FePd6Au (P4/mmm), (112)-oriented surface
functional: RPBE
adsorption energy of atomic oxygen at the GGA-RPBE level: 0.83 eV
E_ads of CO (RPBE): -1.47 eV
RPBE ΔΔE_ads (O − CO): 2.303 eV